DFT results

| crystal | space group | case | functional | remark | result |
|---|---|---|---|---|---|
| NbPd5P | P4/mmm | - | r2SCAN meta-GGA | metallic, and in good metals electrons carry most of the heat | B/G 4.01; longitudinal sound velocity 5.00 km s⁻¹; shear wave velocity 2.16 km s⁻¹; vm 2.44 km s⁻¹; θ_Debye 293 K; minimum lattice contribution to the thermal conductivity 0.84 W/mK |
| triclinic C10H6N2O4 | P-1, #2 | hydrogen vacancy, site 2i at 0.07 0.11 0.45 | r2SCAN+rVV10 with HSE06 band edges | - | number of unpaired electrons per defect of charge +1 0.00; number of unpaired electrons per defect of charge 0 1; number of unpaired electrons per defect of charge -1 0.00 |
| TiTa2Nb2 | C2/m | - | r2SCAN meta-GGA | - | interband part of Im ε(ω) at a photon energy of 3 eV 17; interband part of Im ε(ω) at a photon energy of 5 eV 17 |
| triclinic Sr2BiV3O11 | P-1, #2 | tin-on-bismuth substitution | HSE06 hybrid DFT | - | (0/1+) thermodynamic transition level above the valence band edge 2.96 eV; (0/1+) thermodynamic transition level below the conduction band edge 1.08 eV |
| tetragonal FePd9Al2 | P4/mmm, #123 | - | r2SCAN meta-GGA | - | electronic DOS at the Fermi energy 0.69 per eV per atom |
| Cr2VO6 | P42/mnm | - | r2SCAN+U | - | net spin moment 0.56 μ_B/atom |
| hexagonal LaGe3 | P6_3/mmc, #194 | - | r2SCAN meta-GGA | - | ρλ figure of merit along the worst transport axis 25.5 ×10⁻¹⁶ Ω m² |
| Pd3Cu7 | C2/m | +2.4% uniaxial strain along [001] | DFT-LDA | - | density of states N(E) averaged over approximately EF ± 0.2 eV 0.324 states/eV per atom |
| triclinic FeTiF6 | P-1, #2 | - | r2SCAN+U | without LO-TO splitting | highest Γ-point phonon frequency 633 1/cm |
| vacancy-ordered double perovskite Rb2SeBr6 | Fm-3m | - | r2SCAN meta-GGA | - | lowest ω_opt(Γ) (< 0 if imaginary) 18.08 1/cm |
| rhombohedral SrRhCuIn | R3m, #160 | - | r2SCAN meta-GGA | - | EFG Vzz (Sr) -8.32 ×10²¹ V/m²; EFG asymmetry parameter η at the Sr site 0.00; absolute value of the nuclear quadrupole coupling constant of strontium 61.4 MHz; highest-frequency Sr NQR line 10.2 MHz; EFG Vzz (Rh) 6.61 ×10²¹ V/m²; EFG asymmetry parameter η at the Rh site 0.00 |
| cadmium silicon arsenide (110) (I-42d) with an InGaP2(100) (P-4m2) [zincblende (110)] overlayer | - | - | r2SCAN+rVV10 with HSE06 band edges | not checked against measurements | VBO (InGaP2 − CdSiAs2) -0.20 eV; CBO (InGaP2 − CdSiAs2) 0.12 eV |
| MgCd3S4 | P-43m | interstitial S | r2SCAN+rVV10 with HSE06 band edges | - | zero-phonon line for electron capture in charge state +1 2.06 eV; dFC (electron capture, initial charge state +1) 0.44 eV; ⟨ħω⟩ (e⁻ capture, initial q = +1) 36 meV; lower-bound estimate of the Huang–Rhys parameter S for electron trapping in charge state +1 12.1; configuration-coordinate crossing-point barrier for electron capture by the +1 charge state 1.49 eV; emission peak energy for radiative electron capture in charge state +1 1.62 eV |
| tetragonal MgIr2In | P4/mmm, #123 | - | HSE06 hybrid DFT | - | density of states N(E) averaged over approximately EF ± 0.2 eV 0.218 states/eV per atom; Fermi velocity averaged over the Fermi surface 10.44 10⁵ m/s |
| tetragonal OsGa3 | P4_2/mnm, #136 | aluminum-on-gallium substitution, site 8j at 0.35 0.35 0.27, in the growth that favours it most | r2SCAN with HSE06 band edges | - | defect formation energy at the valence band maximum (q = 0) 0.07 eV; defect formation energy at the valence band maximum (q = -2) 2.97 eV |
| triclinic C9H10N4O | P-1, #2 | - | r2SCAN+rVV10 | - | 2p orbital population per N atom (occupied states) 3.8; occupied N 2p band center relative to the valence band maximum -4.92 eV |
| orthorhombic Ca2Pd2GaAl | Ibam, #72 | - | r2SCAN meta-GGA | - | ħω_p (intraband, unscreened) 5.04 eV; lowest bare plasma energy over all polarisations 2.59 eV; energy of the lowest-lying plasmon 11.33 eV; Q_LSP (−ε′/ε″) at 633 nm 0.45; αs (opaque sample) 29 %; VLT (10 nm film) 33 % |
| MgZn2SeTe2 | Immm | - | r2SCAN meta-GGA | without LO-TO splitting | highest Γ-point phonon frequency 204 1/cm |
| rhombohedral Ta2VC2 | R-3m, #166 | single selenium impurity atom | r2SCAN meta-GGA | - | heat of solution of selenium on the carbon sublattice 2.73 eV; ΔH_sol(Se on C site) at saturation 4.32 eV; relaxation volume of Se on the C site 12.5 Å3 |
| tin disulfide/ZrSSe vdW heterojunction | - | - | r2SCAN+rVV10 | - | binding energy per unit area 13.05 meV/Å^2; vertical distance between the layers 3.404 Å; interface dipole Δ -0.055 eV |
| orthorhombic Hf3CSb | Cmcm, #63 | - | r2SCAN meta-GGA | - | C11 260 GPa; C12 105 GPa; C13 103 GPa; C22 185 GPa; C23 121 GPa; C33 301 GPa |
| orthorhombic Pt4AgTiCu4 | Pmmm, #47 | - | PET-OMat-S (machine-learned potential) | without LO-TO splitting | highest Γ-point phonon frequency 250 1/cm |
| holmium(10-11) (P6_3/mmc) deposited on boron arsenide (110) (F-43m) | - | - | r2SCAN+rVV10 | this method failed a lab check: work of separation | work per unit area to separate the interface into two free surfaces 2.97 J m⁻² |
| Sr6CaHf(BO3)6 | R-3 | O vacancy, site 18f at 0.01 0.26 0.19 | r2SCAN with HSE06 band edges | - | ZPL for capture of a valence-band hole (initial charge state 0) 3.58 eV; Franck-Condon shift dFC for capture of a hole by a center of charge 0 1.49 eV; average vibrational quantum for hole capture by a center of charge 0 88 meV; lower-bound Huang-Rhys factor for capture of a hole by the defect with charge 0 17.0; classical nonradiative hole-trapping barrier (defect charge 0 before capture) 0.74 eV; luminescence peak if a centre of charge 0 captures a hole radiatively 2.10 eV |
| tetragonal AgLiIn2Se4 | I-4, #82 | - | DFT-LDA | doubtful | average ε∞ 8.351; n_avg (long-wavelength limit, mean over directions) 2.890 |
| monoclinic KYGeS4 | P2_1, #4 | p-type transport | r2SCAN with spin–orbit coupling | - | maximum power factor divided by relaxation time at room temperature 10 ×10¹⁰ W/(m K² s); maximum power factor divided by relaxation time at 600 K 18 ×10¹⁰ W/(m K² s); maximum power factor divided by relaxation time at 900 K 25 ×10¹⁰ W/(m K² s) |
| tetragonal La4RhAg3 | P4/mmm, #123 | - | r2SCAN meta-GGA | - | interband ε2 averaged over 800–2500 nm 30 |
| CaCrP4O12 | C2/c | - | HSE06 hybrid DFT | - | calculated minimum vertical gap between the valence and conduction bands 4.03 eV |
| triclinic C16H15NO2 | P-1, #2 | - | r2SCAN+rVV10 | - | hole effective mass at 6° from [011] 2.9 m₀; hole effective mass mh* at 25° from the (100) normal 18 m₀; hole effective mass at 7° from [11−1] 32 m₀ |
| orthorhombic Cr8NiPd | Cmmm, #65 | - | DFT (PBEsol) | doubtful | net spin moment 0.00 μ_B/atom |
| pre-perovskite PbTiO3 | I4/m | interstitial O | r2SCAN with HSE06 band edges | further charges may be stable | (2-/0) thermodynamic transition level above the valence band edge 1.78 eV; (2-/0) thermodynamic transition level below the conduction band edge 1.74 eV |
| TlPu(CO3)2 | C2/c | - | r2SCAN meta-GGA | - | convex hull distance ΔE_hull 0.0 meV/atom; cohesive energy Ec 5.74 eV per atom; D_calc 6.55 g/cm3; heat of formation with spin-orbit effects included -1.945 eV per atom |